DFT results

1. Bi₃(TeO₆)(BO₃) (No. 173): r²SCAN+rVV10 volume of the unit cell 385.8 Å³, number of formula units Z 2, volume per atom 13.78 Å³
2. B₂NAs (No. 160): DFT (PBE) unit cell volume (hexagonal axes) 120.4 Å³, number of formula units Z 3
3. TiV2Tc2Co (P42/mmc): r2SCAN meta-GGA conventional cell volume 326.4 Å³, number of formula units Z 4
4. CdS (No. 160): r2SCAN meta-GGA cell volume (hexagonal axes, 30 atoms) 761.9 Å³
5. CsBaF₃ (No. 161): r²SCAN0 cell volume V (hexagonal axes, Z = 6) 740.4 Å³
6. CrNbN₂ (No. 187): MACE-MPA-0 (machine-learned potential) (remark: not the ground state) conventional cell volume (4 atoms) 39.04 Å³
7. Ba₂ZnO₂Br₂ (No. 12): MS-PBEl unit cell volume 367.9 Å³, number of formula units Z 2, volume per atom 26.28 Å³
8. Ti₄CuAl₃ (No. 123): r2SCAN meta-GGA conventional cell volume 124.2 Å³, number of atoms in the cell 8, volume per atom 15.52 Å³
9. NbGaGe (No. 43): r2SCAN meta-GGA conventional cell volume 390.7 Å³, number of formula units Z 8, volume per atom 16.28 Å³
10. Zr₂NbC₃ (No. 12): r2SCAN meta-GGA unit-cell volume (Z = 4) 297.4 Å³, volume per atom 12.39 Å³
11. SiO₂ (No. 5): SevenNet-0 (machine-learned potential) unit cell volume (24 atoms) 420.0 Å³
12. Y2MnFeO6 (Fm-3m): PET-OMat-S (machine-learned potential) volume of the conventional unit cell (40 atoms) 441.9 Å³
13. K₂AcLaO₄ (No. 10): SOGGA volume of the conventional unit cell (Z = 1) 150.9 Å³
14. Ag₈Al (No. 139): vdW-DF2 cell volume 353.2 Å³, number of atoms in the cell 18
15. zinc blende SnC: DFT (PBEsol) unit cell volume (Z = 4) 127.6 Å³
16. CoBi₂O₆ (No. 162): r2SCAN meta-GGA unit cell volume 113.0 Å³, number of formula units Z 1
17. PtTe (No. 131): r2SCAN meta-GGA cell volume V (4 atoms) 106.3 Å³, volume per atom 26.58 Å³
18. Au₂In₂PbSb (No. 160): r²SCAN-L unit cell volume (hexagonal axes, 18 atoms) 475.5 Å³
19. Ga4AlP4Sb (Imm2): HSE06 hybrid DFT volume of the conventional unit cell 438.7 Å³, number of atoms in the cell 20, volume per atom 21.93 Å³
20. A15 V₃Al: WC cell volume 108.4 Å³, number of formula units Z 2
21. Fe₂Co₂BeB₄ (No. 71): r2SCAN meta-GGA unit cell volume 146.7 Å³, number of formula units Z 2
22. Ba₂Hf₂Bi₃Br₃ (No. 187): DFT (PBEsol) volume of the conventional unit cell 316.6 Å³, number of formula units Z 1, volume per atom 31.66 Å³
23. ilmenite NaSbO3 (R-3): revPBE unit cell volume (hexagonal axes) 435.4 Å³, number of formula units Z 6, volume per atom 14.51 Å³
24. MgCu2Al3 (P4/mmm): MACE-MPA-0 (machine-learned potential) (remark: doubtful: it relaxed to a cell whose proportions differ from the given one's by over 8%) cell volume 91.68 Å³, number of atoms in the cell 6
25. ZrSiC₂ (No. 160): AM05 unit cell volume (hexagonal axes) 157.6 Å³, number of formula units Z 3, volume per atom 13.13 Å³
26. BaAl₂B₂O₇ (No. 155): r²SCAN+rVV10 unit cell volume (hexagonal axes) 531.7 Å³, number of formula units Z 3
27. BeZrTe (No. 139): r2SCAN meta-GGA unit-cell volume 302.5 Å³, number of formula units Z 4
28. SbRhF₆ (No. 148): SevenNet-0 (machine-learned potential) conventional cell volume (hexagonal axes, 24 atoms) 356.9 Å³, volume per atom 14.87 Å³
29. cubic perovskite LaScO₃: r2SCAN meta-GGA volume of the unit cell (5 atoms) 66.35 Å³, volume per atom 13.27 Å³
30. La₄Mg₃Rh₂ (No. 10): r2SCAN meta-GGA volume of the conventional unit cell (Z = 1) 250.8 Å³
31. ordered Ti₀.₇₅Zr₀.₂₅Si (No. 47): DFT (PBEsol) cell volume V 119.8 Å³, number of atoms in the cell 8
32. K₂PdRh₂O₆ (No. 12): r2SCAN meta-GGA unit cell volume 298.5 Å³, number of formula units Z 2